First-principles data

HISS gives Zr3CuAu2Ga3Sn3 [P-1] (-3% biaxial strain in the (010) plane, other dimensions held) a DOS within ~0.4 eV of EF of 0.281 states/eV per atom, an E_strain of 31.06 meV/atom and a mean biaxial stress (tension positive) of -9.626 GPa.
r2SCAN+D3(BJ) predicts that Ta2TiSnS8 [P-1] has a DOS within ~0.4 eV of EF of 0.410 states/eV per atom and a maximum zone-centre vibrational frequency of the computational cell of 355.1 1/cm.